Simulation summary

| crystal | symmetry | functional | remark | result |
|---|---|---|---|---|
| Al$_5$Pd$_4$Sc$_{15}$ | R3m | r²SCAN | the magnetic order is undecided | largest atomic moment 0.10 μB; magnetisation 0.02 T; size of the spin polarisation at Fermi level 11 %; lead of parallel spins over the best other order 1 meV per magnetic atom |
| Ga$_5$Fe$_2$ | P4/mbm | r²SCAN | - | largest atomic moment 2.52 μB; magnetisation 0.00 T; size of the spin polarisation at Fermi level 0.00 %; lead of parallel spins over the best other order -27 meV per magnetic atom |
| MnMg$_2$F$_6$ | P$\bar{3}$1m | r²SCAN+U | the magnetic order is undecided | largest atomic moment 4.32 μB; magnetisation 0.00 T; lead of parallel spins over the best other order 0.0 meV per magnetic atom |
| Ga$_2$Ir$_2$Mn | P$\bar{3}$m1 | r²SCAN | - | largest atomic moment 3.57 μB; magnetisation 0.00 T; size of the spin polarisation at Fermi level 0.00 %; lead of parallel spins over the best other order -124 meV per magnetic atom |